Computed values

AuSn (Fm$\bar{3}$m, #225) by r²SCAN => wavelength (dip in reflectance) 660 nm, reflectance (dip in reflectance) 77 %
B1 magnesium oxide, defect pair of aluminum incorporated on the magnesium sublattice and gallium incorporated on the magnesium sublattice (Al$_{\mathrm{Mg}}$–Ga$_{\mathrm{Mg}}$) by r²SCAN => transition level above valence band (+2/0) 4.51 eV
CdInPS (R3m, #160), oxygen incorporated on the phosphorus sublattice (O$_{\mathrm{P}}$) by r2SCAN+rVV10 with HSE06 band edges => unpaired electrons (charge +1) 0.00, unpaired electrons (charge 0) 1
L12 Mg3In (Pm-3m) by r²SCAN => interband ε2 (3 eV) 6.2, interband ε2 (5 eV) 1.0
TiV2C (Cmcm), (001) surface, ending in half a plane of V over TiC by r²SCAN => work function 3.86 eV
Al$_{4}$Cu$_{3}$Ni (P4/mmm, #123) by r²SCAN => interband ε2 (0.5 eV) 42, interband ε2 (0.75 eV) 24, interband ε2 (1 eV) 32, interband ε2 (1.25 eV) 39, interband ε2 (1.5 eV) 44, interband ε2 (2 eV) 31
film of PdCoO$_{2}$ (01$\bar{1}$2) on NdPO$_{4}$ (010) by r2SCAN+rVV10 (remark: this method failed a lab check: work of separation) => work of separation 1.00 J/m²
nepheline (Al$_{4}$KNa$_{3}$O$_{16}$Si$_{4}$) by r2SCAN shifted to the HSE06 gap => onset of direct absorption at 1 per μm 7.61 eV, calculated onset above band gap 1.15 eV, onset of direct absorption at 10 per μm 8.06 eV, direct absorption at 589 nm 0.00 per μm, efficiency of an ideal solar cell 0.5 μm thick by direct absorption 0.0 %
CeSi3N5 (P212121) by r²SCAN => net magnetic moment 0.11 μB per atom
Ga$_{2}$IrLa$_{2}$ (C2/m, #12) by r²SCAN => plasma frequency 2.92 eV, rms Fermi velocity 3.11 ×10⁵ m/s, resistivity times mean free path 19.3 ×10⁻¹⁶ Ω m², lowest plasma frequency 2.61 eV, highest plasma frequency 3.31 eV, resistivity times mean free path along best axis 15.6 ×10⁻¹⁶ Ω m²
CaK$_{2}$Nb$_{2}$O$_{7}$ (I4/mmm, #139) by r²SCAN => energy above hull 13 meV/atom, cohesive energy 5.89 eV/atom, density 4.07 g/cm³
Li$_{5}$NbO$_{5}$ (C2/m, #12), hole carriers by HSE06 + SOC => highest power factor over relaxation time (300 K) 28 ×10¹⁰ W/(m K² s), highest power factor over relaxation time (600 K) 53 ×10¹⁰ W/(m K² s), highest power factor over relaxation time (900 K) 66 ×10¹⁰ W/(m K² s)
Ba(IO3)2 (C2/c) by r²SCAN => highest polar longitudinal frequency 822 cm-1
AuLa$_{3}$ (Pnma, #62) by r²SCAN => nearest neighbours (La–Au) 3.08 Å
Cu3Au-type Pt$_{3}$Sc by r²SCAN => calculated band gap 0.00 eV
C24H28LiN8PrS4 (I-4) by r2SCAN+rVV10 => hole mass (in the ab plane) 4.4 m_e
Pm-3m TmAu(110) on Pnma ScAlO3(100) by r2SCAN+rVV10 (remark: this method failed a lab check: work of separation) => work of separation 2.25 J/m²
Sn$_{3}$Ti$_{2}$ (Cmce, #64), (1 0 0) surface, top layer TiSn$_{2}$, then TiSn by r²SCAN => work function 3.97 eV
strontium orthosilicate (I4/mmm, #139) by vdW-DF3-opt2 => lowest optical phonon at the zone centre (negative if imaginary) 147.3 cm⁻¹
K$_{2}$CuCr$_{2}$O$_{8}$·2H$_{2}$O (P$\bar{1}$, #2) by r2SCAN+U => nearest neighbours (O–H) 0.99 Å, nearest neighbours (Cr–O) 1.61 Å, nearest neighbours (Cu–O) 1.95 Å, nearest neighbours (K–O) 2.68 Å
HgMg$_{2}$S$_{3}$ (Cmc2$_{1}$, #36), phosphorus incorporated on the sulfur sublattice (P$_{\mathrm{S}}$) by r2SCAN+rVV10, against HSE06's band edges => peak energy of the acceptor's emission 1.26 eV, defect's classical barrier to capture 0.76 eV
Ga$_{2}$La$_{2}$Rh$_{3}$ (Cmcm, #63) by r²SCAN => interband ε2 (0.5 eV) 53, interband ε2 (0.75 eV) 42, interband ε2 (1 eV) 37, interband ε2 (1.25 eV) 35, interband ε2 (1.5 eV) 32, interband ε2 (2 eV) 23
B replacing Si at the interface between C49-TiSi$_{2}$(021) and Si(110), incorporated dose: 1.19x10^14 at/cm2 by HSE06 (remark: an idealized interface; the same calculation in r2SCAN failed its lab check) => electron barrier 0.91 eV, hole barrier 0.24 eV
K$_{3}$O$_{6}$Sb$_{2}$Sc (P$\bar{3}$m1, #164), evaluated at temperature T = 300 K by r²SCAN => median free path (heat carriers) 20 nm, median speed (heat carriers) 2.8 km/s, median lifetime (heat carriers) 7.1 ps
ZnPtTeO6 (P42nm) by HSE06 => electronic permittivity 5.45, refractive index 2.33, birefringence 0.220, reflectance below the gap 0.160, electronic polarisability 14.1 Å³ per formula unit
Sr2BN2I (P21/m) by r²SCAN => electron density of states mass 0.37 m_e, effective density of conduction states at 300 K 5.6e+18 per cm³, distance to the next conduction band 0.77 eV, hole mass 7.9 m_e, hole density of states mass 8.5 m_e, effective density of valence states at 300 K 6.2e+20 per cm³
Ni$_{2}$SnY$_{2}$ (Immm, #71) by r²SCAN => nearest neighbours (Ni–Ni) 2.37 Å, nearest neighbours (Ni–Sn) 2.67 Å, nearest neighbours (Y–Ni) 2.95 Å
BeF$_{4}$KLi (P6$_{3}$, #173) by r²SCAN => energy above hull 0.0 meV/atom, cohesive energy 4.72 eV/atom, density 2.32 g/cm³
CsNaRu2O8 (C2/m) by r²SCAN => nearest neighbours (Ru–O) 1.71 Å, nearest neighbours (Na–O) 2.31 Å, nearest neighbours (Cs–O) 3.07 Å
Ba$_{3}$Pt$_{3}$Sr (R$\bar{3}$, #148) by r²SCAN => net magnetic moment 0.05 μB per atom
InScSe$_{2}$ (R$\bar{3}$m, #166), hole carriers by r2SCAN + SOC (remark: The undoped crystal's own electrons and holes change the coefficient by 10 μV/K or more up to 10¹⁹ per cm³ at 600 K and up to 10¹⁹ at 900 K, and the second set's often at heavier doping and lower temperature too. Those values hang on the gap, and on giving electrons and holes the same relaxation time. r2SCAN usually makes a gap too narrow. HSE06 gives these bands a gap of 0.44 eV) => highest power factor over relaxation time (300 K) 2.5 ×10¹⁰ W/(m K² s), highest power factor over relaxation time (600 K) 6.4 ×10¹⁰ W/(m K² s), highest power factor over relaxation time (900 K) 11 ×10¹⁰ W/(m K² s)
MgSe$_{4}$Zn$_{3}$ (P$\bar{4}$3m, #215) by r2SCAN+rVV10 => formation energy -0.97 eV per atom